First-principles data

compound & space group & method & result \\
\hline
cubic Lu$_2$O$_3$ & - & LAK & volume of the conventional unit cell 1150 Å³; number of atoms in the cell 80 \\
La8Ge3Se5 & R-3m & PBEsol & volume of the conventional unit cell (hexagonal axes) 1360 Å³; number of formula units Z 3 \\
LiUTe2 & R-3m & HSE06 & volume of the conventional unit cell (hexagonal axes, 12 atoms) 364.9 Å³; volume per atom 30.41 Å³ \\
Ga$_4$AlInN$_6$ & Cmmm, no. 65 & HSE06 & volume of the conventional unit cell (24 atoms) 234.1 Å³; volume per atom 9.755 Å³ \\
Ga$_8$SnO$_{12}$F$_4$ & C2/m, no. 12 & rev-vdW-DF2 & volume of the conventional unit cell 570.5 Å³; number of atoms in the cell 50 \\
Li$_6$CoPb$_2$ & P$\bar{6}$2m, no. 189 & PET-OMat-S (machine-learned potential) & volume of the conventional unit cell (Z = 1) 168.7 Å³ \\
MgCd$_3$Ge$_2$ & Pn$\bar{3}$m, no. 224 & PET-OMat-S (machine-learned potential) & volume of the conventional unit cell 283.5 Å³; number of formula units Z 2 \\
cubic BN & - & PET-OMAD-S (machine-learned potential) & volume of the conventional unit cell 46.86 Å³; number of atoms in the cell 8 \\
LiZr$_2$NiIn & Cmmm, no. 65 & PBE & volume of the conventional unit cell (Z = 4) 370.1 Å³; volume per atom 18.51 Å³ \\
La$_2$ZnTiO$_6$ & P2$_1$/c, no. 14 & HSE06 & volume of the conventional unit cell (20 atoms) 246.6 Å³ \\
Ca$_2$VO$_4$Cl & Pbcm, no. 57 & r²SCAN & volume of the conventional unit cell (Z = 4) 494.7 Å³; volume per atom 15.46 Å³ \\
SrPtAl2 & R3m & BEEF-vdW & volume of the conventional unit cell (hexagonal axes, Z = 3) 286.5 Å³ \\